crystal; space group; case; theory; remark; result
orthorhombic Pd3Cs2Se4; Fmmm, no. 69; conduction electrons; r2SCAN with spin–orbit coupling; The undoped crystal's own electrons and holes change the coefficient by 10 μV/K or more up to 10¹⁸ per cm³ at 900 K, and the second set's often at heavier doping and lower temperature too. Those values hang on the gap, and on giving electrons and holes the same relaxation time. r2SCAN usually makes a gap too narrow. HSE06 gives these bands a gap of 1.80 eV; "S (300 K, doping 1e+18 cm⁻³) -647 μV K⁻¹; S (300 K, doping 1e+19 cm⁻³) -449 μV K⁻¹; S (300 K, doping 1e+20 cm⁻³) -258 μV K⁻¹; S (300 K, doping 1e+21 cm⁻³) -90 μV K⁻¹"
Ba2CuO2F; R-3m; electrons; HSE06 with spin–orbit coupling; -; "S (300 K, doping 1e+18 cm⁻³) -632 μV K⁻¹; S (300 K, doping 1e+19 cm⁻³) -434 μV K⁻¹; S (300 K, doping 1e+20 cm⁻³) -239 μV K⁻¹; S (300 K, doping 1e+21 cm⁻³) -78 μV K⁻¹"
Cu2SiS3; Cmc21; electrons; HSE06 with spin–orbit coupling; -; "S (300 K, doping 1e+18 cm⁻³) -538 μV K⁻¹; S (300 K, doping 1e+19 cm⁻³) -342 μV K⁻¹; S (300 K, doping 1e+20 cm⁻³) -161 μV K⁻¹; S (300 K, doping 1e+21 cm⁻³) -48 μV K⁻¹"
monoclinic Au2ZnF8; P21/c, no. 14; positive charge carriers (holes); HSE06 with spin–orbit coupling; The holes are so heavy that they may hop rather than move in bands, which the calculation assumes; "S (300 K, doping 1e+18 cm⁻³) 790 μV K⁻¹; S (300 K, doping 1e+19 cm⁻³) 592 μV K⁻¹; S (300 K, doping 1e+20 cm⁻³) 393 μV K⁻¹; S (300 K, doping 1e+21 cm⁻³) 194 μV K⁻¹"
trigonal Ta6Mg3O11; P-3m1, no. 164; conduction electrons; HSE06 with spin–orbit coupling; -; "S (300 K, doping 1e+18 cm⁻³) -641 μV K⁻¹; S (300 K, doping 1e+19 cm⁻³) -443 μV K⁻¹; S (300 K, doping 1e+20 cm⁻³) -248 μV K⁻¹; S (300 K, doping 1e+21 cm⁻³) -71 μV K⁻¹"
orthorhombic NiPt2Ge; Fmmm, no. 69; positive charge carriers (holes); r2SCAN with spin–orbit coupling; The undoped crystal's own electrons and holes change the coefficient by 10 μV/K or more up to 10²¹ per cm³ at 300 K, up to 10²¹ at 600 K and up to 10²¹ at 900 K, and the second set's often at heavier doping and lower temperature too. Those values, of which some even have their sign reversed, hang on the overlap, and on giving electrons and holes the same relaxation time. HSE06 gives these bands no gap; "S (300 K, doping 1e+18 cm⁻³) 24 μV K⁻¹; S (300 K, doping 1e+19 cm⁻³) 25 μV K⁻¹; S (300 K, doping 1e+20 cm⁻³) 29 μV K⁻¹; S (300 K, doping 1e+21 cm⁻³) 51 μV K⁻¹"
Ge2S3; Pnma; electrons; HSE06 with spin–orbit coupling; -; "S (300 K, doping 1e+18 cm⁻³) -601 μV K⁻¹; S (300 K, doping 1e+19 cm⁻³) -403 μV K⁻¹; S (300 K, doping 1e+20 cm⁻³) -207 μV K⁻¹; S (300 K, doping 1e+21 cm⁻³) -51 μV K⁻¹"
olivine-type Ca2SiS4; -; conduction electrons; r2SCAN with spin–orbit coupling; -; "S (300 K, doping 1e+18 cm⁻³) -575 μV K⁻¹; S (300 K, doping 1e+19 cm⁻³) -377 μV K⁻¹; S (300 K, doping 1e+20 cm⁻³) -183 μV K⁻¹; S (300 K, doping 1e+21 cm⁻³) -37 μV K⁻¹"
Sc3SnB; Pm-3m; electrons; r2SCAN with spin–orbit coupling; The undoped crystal's own electrons and holes change the coefficient by 10 μV/K or more up to 10²¹ per cm³ at 300 K, up to 10²¹ at 600 K and up to 10²¹ at 900 K, and the second set's often at heavier doping and lower temperature too. Those values, of which some even have their sign reversed, hang on the overlap, and on giving electrons and holes the same relaxation time. r2SCAN can close a real gap. HSE06 gives these bands no gap; "S (300 K, doping 1e+18 cm⁻³) 36 μV K⁻¹; S (300 K, doping 1e+19 cm⁻³) 36 μV K⁻¹; S (300 K, doping 1e+20 cm⁻³) 35 μV K⁻¹; S (300 K, doping 1e+21 cm⁻³) -17 μV K⁻¹"
NiSiTe; Pca21; holes; HSE06 with spin–orbit coupling; -; "S (300 K, doping 1e+18 cm⁻³) 36 μV K⁻¹; S (300 K, doping 1e+19 cm⁻³) 36 μV K⁻¹; S (300 K, doping 1e+20 cm⁻³) 40 μV K⁻¹; S (300 K, doping 1e+21 cm⁻³) 43 μV K⁻¹"
monoclinic Ga3AsTe2Se; Cm, no. 8; positive charge carriers (holes); HSE06 with spin–orbit coupling; -; "S (300 K, doping 1e+18 cm⁻³) 419 μV K⁻¹; S (300 K, doping 1e+19 cm⁻³) 232 μV K⁻¹; S (300 K, doping 1e+20 cm⁻³) 96 μV K⁻¹; S (300 K, doping 1e+21 cm⁻³) 37 μV K⁻¹"
HfSiTe; P4/nmm; holes; r2SCAN with spin–orbit coupling; The undoped crystal's own electrons and holes change the coefficient by 10 μV/K or more up to 10²¹ per cm³ at 300 K, up to 10²¹ at 600 K and up to 10²¹ at 900 K, and the second set's often at heavier doping and lower temperature too. Those values, of which some even have their sign reversed, hang on the overlap, and on giving electrons and holes the same relaxation time. r2SCAN can close a real gap. HSE06 gives these bands no gap; "S (300 K, doping 1e+18 cm⁻³) -2 μV K⁻¹; S (300 K, doping 1e+19 cm⁻³) -2 μV K⁻¹"
tetragonal Li2GeF6; P42/mnm, no. 136; conduction electrons; HSE06 with spin–orbit coupling; -; "S (300 K, doping 1e+18 cm⁻³) -467 μV K⁻¹; S (300 K, doping 1e+19 cm⁻³) -272 μV K⁻¹; S (300 K, doping 1e+20 cm⁻³) -103 μV K⁻¹; S (300 K, doping 1e+21 cm⁻³) -25 μV K⁻¹"
orthorhombic TiCa2O4; Fddd, no. 70; positive charge carriers (holes); r2SCAN with spin–orbit coupling; -; "S (300 K, doping 1e+18 cm⁻³) 719 μV K⁻¹; S (300 K, doping 1e+19 cm⁻³) 522 μV K⁻¹; S (300 K, doping 1e+20 cm⁻³) 328 μV K⁻¹; S (300 K, doping 1e+21 cm⁻³) 153 μV K⁻¹"
triclinic SrBi6O20P4; P-1, no. 2; conduction electrons; HSE06 with spin–orbit coupling; -; "S (300 K, doping 1e+18 cm⁻³) -676 μV K⁻¹; S (300 K, doping 1e+19 cm⁻³) -478 μV K⁻¹; S (300 K, doping 1e+20 cm⁻³) -281 μV K⁻¹; S (300 K, doping 1e+21 cm⁻³) -89 μV K⁻¹"
orthorhombic ZnMg5N4; Pmmn, no. 59; positive charge carriers (holes); r2SCAN with spin–orbit coupling; -; "S (300 K, doping 1e+18 cm⁻³) 658 μV K⁻¹; S (300 K, doping 1e+19 cm⁻³) 460 μV K⁻¹; S (300 K, doping 1e+20 cm⁻³) 269 μV K⁻¹; S (300 K, doping 1e+21 cm⁻³) 102 μV K⁻¹"